DFT results

BrInSb2Se4 (space group C2/m, no. 12)
functional: DFT (r2SCAN)
ΔH_f: -0.51 eV per atom

CrNb2O6 (space group P4_2/mnm, no. 136)
functional: r2SCAN+U
energy above the convex hull: 4 meV per atom
theoretical density: 5.52 g/cm^3

monolayer Sb2Te3 on PdBi2
functional: r2SCAN+rVV10
unrelaxed W_sep: 0.373 J/m²
monolayer–substrate separation: 3.391 angstrom
contact work function: 3.831 eV
ΔE_vac on adding the sheet: 0.396 eV

CN3Ti4 (space group I4/mmm, no. 139)
functional: PET-OMat-S (machine-learned potential)
ΔH_f: -1.58 eV per atom

MoV2Zn (space group P4/mmm, no. 123)
functional: DFT (r2SCAN)
remark: metallic, and in good metals electrons carry most of the heat
Pugh's ductility index (B/G): 1.76
v_l: 6.04 km/s
S-wave velocity V_S: 3.44 km/s
average elastic wave velocity v_m: 3.82 km/s
Debye temperature θ_D: 470 K
glass limit of κ_lat: 1.2 W m-1 K-1

N3Ti2V4Zn3 (space group C2/c, no. 15)
functional: DFT (r2SCAN)
plasma frequency: 2.10 eV
rms band velocity at the Fermi level: 1.93 ×10⁵ m/s
ρλ: 23.4 ×10⁻¹⁶ Ω m²
min. plasma freq.: 1.98 eV
largest intraband plasma frequency: 2.20 eV
ρ × λ (best axis): 22.0 ×10⁻¹⁶ Ω m²

AuInPdY (space group F-43m, no. 216), (110) facet, film thickness 7.2 Å
functional: vdW-DF3-opt2
calculated band gap: 0.00 eV

O6RbRhTe (space group P312, no. 149)
functional: DFT (r2SCAN)
site-averaged Rh spin moment (incl. induced contributions): 2 Bohr magnetons

CaGaPt2Sn (space group P4/nmm, no. 129)
functional: DFT (r2SCAN)
average partial charge on calcium by Bader partitioning: 1.46 e
average partial charge on platinum by Bader partitioning: -1.23 e
average partial charge on gallium by Bader partitioning: 0.50 e
average partial charge on tin by Bader partitioning: 0.51 e

Ag5Ca2Zn12 (space group R-3m, no. 166)
functional: DFT (r2SCAN)
plasma frequency: 4.72 eV
rms band velocity at the Fermi level: 6.69 ×10⁵ m/s
ρλ: 16.5 ×10⁻¹⁶ Ω m²
min. plasma freq.: 4.57 eV
largest intraband plasma frequency: 5.02 eV
ρ × λ (best axis): 15.3 ×10⁻¹⁶ Ω m²

GaHf3 (space group Pm-3m, no. 221)
functional: DFT (r2SCAN)
DOS(E_F): 0.73 per eV per atom

Li3BO3 (lithium orthoborate) (space group P2_1/c, no. 14)
functional: DFT (r2SCAN)
Pugh's ductility index (B/G): 1.78
v_l: 8.00 km/s
S-wave velocity V_S: 4.54 km/s
average elastic wave velocity v_m: 5.04 km/s
Debye temperature θ_D: 733 K
glass limit of κ_lat: 2.3 W m-1 K-1